compound, functional, interface energy E_int [J/m²]
ScPt3 on a Cd2SeTe(110) substrate, r2SCAN meta-GGA, 1.00